Experiment gives MgMoO4 (C2/m) a formation enthalpy of -1400.1 kJ/mol (298 K).
Q: What does PET-MAD (a learned potential that was trained on r2SCAN), at its own relaxed structure and not DFT's give for β-MgMoO4?
A: The formation energy is -2.49 eV/atom.